DFT results

Q: What does DFT-HSE06 give for O vacancy in amorphous LaAlO3 (remark: this method missed its lab check; a learned potential made the glass; often inside a band)?
A: The standard deviation over sites of the vertical level above valence band (charge -1 to -2) is 0.13 eV.

Task: estimate the DFT-HSE06 result for hydrogen in an interstitial position in amorphous O₀.₇₁₄₃Nb₀.₂₈₅₇ (remark: this method missed its lab check; a learned potential made the glass; only 3 of 6 sites gave a value).
Answer: standard deviation over sites of the vertical level above valence band (charge 0 to +1) 0.02 eV

Task: estimate the DFT-HSE06 result for C on Si's site in amorphous Si2N2O (remark: this method missed its lab check in oxides; a learned potential made the glass; often inside a band).
Answer: standard deviation over sites of the vertical level above valence band (charge -1 to -2) 0.47 eV